First-principles data

Crystal; Symmetry; Theory; Remark; Result
VCrFeGe; F-43m; r²SCAN; -; "unit cell volume 191.5 Å³; number of formula units Z 4"
LaAs2O4Br; P4/mmm; GGA-PBEsol; -; "unit cell volume 122.0 Å³; number of atoms in the cell 8"
LaNi2PN; Cmcm; GGA-PBEsol; -; "unit cell volume 267.4 Å³; number of formula units Z 4"
NbRu; P4/mmm; r²SCAN; -; unit cell volume (2 atoms) 31.92 Å³
ThRuBi; F-43m; GGA-PBE; -; "unit cell volume 315.5 Å³; number of atoms in the cell 12"
NiZr2Se4; C2/m; r²SCAN; -; "unit cell volume (14 atoms) 293.3 Å³; volume per atom 20.95 Å³"
LaGd2SnO; P4/mmm; HSE; not the ground state; unit cell volume (Z = 1) 119.7 Å³
Hf5Te4; I4/m; r2SCAN+rVV10; -; "unit cell volume 428.9 Å³; number of formula units Z 2"
In3ScN4; R3m; CHGNet 0.3.0 (machine-learned potential); -; "unit cell volume (hexagonal axes) 378.6 Å³; number of formula units Z 3"
TiWS2Te2; P3m1; rVV10; -; "unit cell volume 138.8 Å³; number of atoms in the cell 6; volume per atom 23.13 Å³"
W4Os8GaSn3; I4/mmm; GGA-PBEsol; -; "unit cell volume (Z = 2) 492.7 Å³; volume per atom 15.40 Å³"
ordered GaTe0.25Se0.25S0.5; P3m1; PBE+D3; -; "unit cell volume 199.0 Å³; number of atoms in the cell 8"
MgMnSbO6; P-31c; r2SCAN+U; -; "unit cell volume 193.3 Å³; number of formula units Z 2"
ZrGe3O8; C2/m; LDA; -; "unit cell volume (24 atoms) 237.6 Å³; volume per atom 9.900 Å³"
KBrF6; R-3; PET-MAD-S 1.6 (machine-learned potential); -; "unit cell volume (hexagonal axes) 349.2 Å³; number of atoms in the cell 24; volume per atom 14.55 Å³"
CuMgZn2S4; I-42m; r²SCAN; -; "unit cell volume 317.4 Å³; number of formula units Z 2; volume per atom 19.84 Å³"
gamma-titanium aluminide; -; GGA-PBE; -; "unit cell volume 32.45 Å³; number of atoms in the cell 2"
MnRu2Bi; Fm-3m; HSE; -; unit cell volume (Z = 4) 252.9 Å³
LaCuS3; R-3c; AM05; -; "unit cell volume (hexagonal axes) 574.7 Å³; number of formula units Z 6"
SnPt2MoS8; Cm; rVV10; -; unit cell volume (Z = 2) 498.0 Å³
Kr (krypton); Fm-3m; rVV10; -; "unit cell volume 169.0 Å³; number of atoms in the cell 4"
Ca11InP9; Iba2; r²SCAN; -; unit cell volume (Z = 4) 1953 Å³
BaFe2N3; Cmc2_1; r²SCAN; -; unit cell volume (24 atoms) 328.1 Å³
Pb2STe; Pm; GGA-PBE; -; "unit cell volume 132.9 Å³; number of formula units Z 1; volume per atom 33.23 Å³"